Simulation summary

Calculations on Y6Pb8OF32 [R-3, #148] with r2SCAN shifted to the HSE06 gap + SOC yield a static index of refraction (electronic only) of 1.76, an ion-clamped dielectric constant of 3.11, a real refractive index (589 nm) of 1.79, a birefringence in the long-wavelength limit of 0.006, a birefringence at 589 nm of 0.007 and an Abbe number (νd) of 34.
Calculations on InN3H9Cl3 [P-1, #2] with r2SCAN+rVV10 shifted to the HSE06 gap yield a static index of refraction (electronic only) of 1.68, an ion-clamped dielectric constant of 2.82, a real refractive index (589 nm) of 1.70, a birefringence in the long-wavelength limit of 0.013, a birefringence at 589 nm of 0.014 and an Abbe number (νd) of 47.
Calculations on AuAsF6 [F-43m, #216] with r2SCAN shifted to the HSE06 gap + SOC yield a static index of refraction (electronic only) of 1.54, an ion-clamped dielectric constant of 2.37, a real refractive index (589 nm) of 1.56, a lowest photon energy with direct absorption coefficient α_dir ≥ 1 μm⁻¹ of 3.20 eV, a calculated onset energy in excess of the band gap Eg of 0.66 eV and a lowest photon energy with direct absorption coefficient α_dir ≥ 10 μm⁻¹ of 4.49 eV.
Calculations on Li6NClF2 [C2/m, #12] with r2SCAN shifted to the HSE06 gap yield a static index of refraction (electronic only) of 1.69, an ion-clamped dielectric constant of 2.85, a real refractive index (589 nm) of 1.75, a birefringence in the long-wavelength limit of 0.078, a birefringence at 589 nm of 0.107 and an Abbe number (νd) of 13.
Calculations on ZnMgSe2 [Pmn21, #31] with r2SCAN+rVV10 shifted to the HSE06 gap yield a static index of refraction (electronic only) of 2.27, an ion-clamped dielectric constant of 5.15, a real refractive index (589 nm) of 2.38, a birefringence in the long-wavelength limit of 0.014, a birefringence at 589 nm of 0.022 and an Abbe number (νd) of 14.
With r2SCAN shifted to the HSE06 gap, we obtain for RuAsSe [P21, #4] a static index of refraction (electronic only) of 3.94, an ion-clamped dielectric constant of 15.5, a real refractive index (589 nm) of 4.83, a birefringence in the long-wavelength limit of 0.237, a birefringence at 589 nm of 0.239 and a lowest photon energy with direct absorption coefficient α_dir ≥ 1 μm⁻¹ of 1.91 eV.
Calculations on Np2Cs3OCl10 [I4/mmm, #139] with r2SCAN+rVV10 shifted to the HSE06 gap yield a static index of refraction (electronic only) of 2.00, an ion-clamped dielectric constant of 4.01, a real refractive index (589 nm) of 1.79, a birefringence in the long-wavelength limit of 0.611, a birefringence at 589 nm of 0.267 and a lowest photon energy with direct absorption coefficient α_dir ≥ 1 μm⁻¹ of 1.13 eV.
With r2SCAN+rVV10 shifted to the HSE06 gap, we obtain for Tl2Rb3CsBr6 [C2/m, #12] a static index of refraction (electronic only) of 1.78, an ion-clamped dielectric constant of 3.16, a real refractive index (589 nm) of 1.82, a birefringence in the long-wavelength limit of 0.005, a birefringence at 589 nm of 0.006 and an Abbe number (νd) of 24.
Calculations on In3CrF6 [Fm-3m] with r2SCAN+U shifted to the HSE06 gap yield a static index of refraction (electronic only) of 2.10, an ion-clamped dielectric constant of 4.43, a real refractive index (589 nm) of 2.29, a lowest photon energy with direct absorption coefficient α_dir ≥ 1 μm⁻¹ of 3.19 eV, a calculated onset energy in excess of the band gap Eg of 0.70 eV and a lowest photon energy with direct absorption coefficient α_dir ≥ 10 μm⁻¹ of 3.26 eV.
With r2SCAN shifted to the HSE06 gap, we obtain for Cu2TlNaF8 [I422, #97] a static index of refraction (electronic only) of 1.60, an ion-clamped dielectric constant of 2.56, a real refractive index (589 nm) of 1.62, a birefringence in the long-wavelength limit of 0.039, a birefringence at 589 nm of 0.045 and an Abbe number (νd) of 38.
With r2SCAN+rVV10 shifted to the HSE06 gap, we obtain for Th2TlK3S6 [C2/m, #12] a static index of refraction (electronic only) of 2.25, an ion-clamped dielectric constant of 5.08, a real refractive index (589 nm) of 2.40, a birefringence in the long-wavelength limit of 0.187, a birefringence at 589 nm of 0.263 and a lowest photon energy with direct absorption coefficient α_dir ≥ 1 μm⁻¹ of 3.01 eV.
With r2SCAN+rVV10 shifted to the HSE06 gap, we obtain for C2H9AgN2O2 [P21/c] a static index of refraction (electronic only) of 1.68, an ion-clamped dielectric constant of 2.82, a real refractive index (589 nm) of 1.71, a birefringence in the long-wavelength limit of 0.149, a birefringence at 589 nm of 0.168 and an Abbe number (νd) of 37.
With r2SCAN+rVV10 shifted to the HSE06 gap, we obtain for Ba8As4Br3Cl [R-3m, #166] a static index of refraction (electronic only) of 2.37, an ion-clamped dielectric constant of 5.63, a real refractive index (589 nm) of 2.73, a birefringence in the long-wavelength limit of 0.023, a birefringence at 589 nm of 0.010 and a lowest photon energy with direct absorption coefficient α_dir ≥ 1 μm⁻¹ of 1.77 eV.
Calculations on RaAl(BO3)F2 [P-62c] with r2SCAN shifted to the HSE06 gap yield a static index of refraction (electronic only) of 1.62, an ion-clamped dielectric constant of 2.64, a real refractive index (589 nm) of 1.63, a birefringence in the long-wavelength limit of 0.033, a birefringence at 589 nm of 0.034 and an Abbe number (νd) of 85.
With r2SCAN+U shifted to the HSE06 gap, we obtain for Ga3CoLi3O8 [R-3m, #166] a static index of refraction (electronic only) of 2.03, an ion-clamped dielectric constant of 4.12, a real refractive index (589 nm) of 2.11, a birefringence in the long-wavelength limit of 0.159, a birefringence at 589 nm of 0.188 and an Abbe number (νd) of 16.
With r2SCAN+U shifted to the HSE06 gap, we obtain for WCaBO5 [C2/c, #15] a static index of refraction (electronic only) of 2.22, an ion-clamped dielectric constant of 4.93, a birefringence in the long-wavelength limit of 0.241, a birefringence at 589 nm of 0.145, a lowest photon energy with direct absorption coefficient α_dir ≥ 1 μm⁻¹ of 1.60 eV and a calculated onset energy in excess of the band gap Eg of 0.35 eV.
With r2SCAN+rVV10 shifted to the HSE06 gap, we obtain for C3H10NI [P21/m, #11] a static index of refraction (electronic only) of 1.70, an ion-clamped dielectric constant of 2.91, a real refractive index (589 nm) of 1.73, a birefringence in the long-wavelength limit of 0.045, a birefringence at 589 nm of 0.049 and an Abbe number (νd) of 34.
With r2SCAN+rVV10 shifted to the HSE06 gap, we obtain for UCe2K2S6 [C2/m, #12] a static index of refraction (electronic only) of 2.01, an ion-clamped dielectric constant of 4.05, a real refractive index (589 nm) of 2.08, a birefringence in the long-wavelength limit of 0.190, a birefringence at 589 nm of 0.247 and an Abbe number (νd) of 14.
With r2SCAN+rVV10 shifted to the HSE06 gap, we obtain for HgH4TeO6 [Pna21, #33] a static index of refraction (electronic only) of 1.79, an ion-clamped dielectric constant of 3.22, a real refractive index (589 nm) of 1.82, a birefringence in the long-wavelength limit of 0.092, a birefringence at 589 nm of 0.099 and an Abbe number (νd) of 40.
Calculations on HfCa4N4 [P-1, #2] with r2SCAN shifted to the HSE06 gap yield a static index of refraction (electronic only) of 2.30, an ion-clamped dielectric constant of 5.30, a real refractive index (589 nm) of 2.46, a birefringence in the long-wavelength limit of 0.033, a birefringence at 589 nm of 0.063 and a lowest photon energy with direct absorption coefficient α_dir ≥ 1 μm⁻¹ of 2.81 eV.
With r2SCAN shifted to the HSE06 gap, we obtain for CrBeCsS3 [Cmcm, #63] a static index of refraction (electronic only) of 2.36, an ion-clamped dielectric constant of 5.55, a real refractive index (589 nm) of 2.61, a birefringence in the long-wavelength limit of 0.207, a birefringence at 589 nm of 0.430 and a lowest photon energy with direct absorption coefficient α_dir ≥ 1 μm⁻¹ of 2.44 eV.
Calculations on C24H20N2O12 [P-1] with r2SCAN+rVV10 shifted to the HSE06 gap yield a static index of refraction (electronic only) of 1.77, an ion-clamped dielectric constant of 3.14, a real refractive index (589 nm) of 1.82, a birefringence in the long-wavelength limit of 0.345, a birefringence at 589 nm of 0.393 and an Abbe number (νd) of 20.
With r2SCAN+rVV10 shifted to the HSE06 gap, we obtain for Y2SrS4 [Cmcm, #63] a static index of refraction (electronic only) of 2.33, an ion-clamped dielectric constant of 5.44, a real refractive index (589 nm) of 2.46, a birefringence in the long-wavelength limit of 0.028, a birefringence at 589 nm of 0.044 and a lowest photon energy with direct absorption coefficient α_dir ≥ 1 μm⁻¹ of 2.88 eV.
With r2SCAN shifted to the HSE06 gap, we obtain for BiPbAgF6 [P-31c, #163] a static index of refraction (electronic only) of 1.70, an ion-clamped dielectric constant of 2.88, a real refractive index (589 nm) of 1.73, a birefringence in the long-wavelength limit of 0.031, a birefringence at 589 nm of 0.032 and an Abbe number (νd) of 34.